| compound | space group | functional | 3p-projected electron count per P site in the occupied bands | occupied P 3p band center relative to the valence band maximum [eV] | 2p-projected electron count per O site in the occupied bands | occupied O 2p band center relative to the valence band maximum [eV] |
|---|---|---|---|---|---|---|
| RbFe(HPO3)2 | P63mc | r2SCAN+U | 1.5 | -5.36 | 5.1 | -2.77 |